Calculated properties

Crystal; Symmetry; Theory; Spectral width of the hyperbolic regime [eV]; Mean ε2 over 800–2500 nm (interband only, no Drude term)
Ca2Cu3Al2; C2/m, #12; r2SCAN meta-GGA; 0.00; 29
Ca3ZnAl3; C2/m; r2SCAN meta-GGA; 0.00; 31
In7Ga2Sn2; C2/m, #12; r2SCAN meta-GGA; 0.00; 94
BaCu3Al2; Cmcm; r2SCAN meta-GGA; 0.00; 38
NiAs-type PtPb; -; r2SCAN meta-GGA; 0.00; 32
Ti2RhGa; P4/mmm, #123; r2SCAN meta-GGA; 0.00; 49
Ba2MgAg2; C2/m; r2SCAN meta-GGA; 0.00; 35
HfRh2Ir; P4/mmm, #123; r2SCAN meta-GGA; 0.00; 39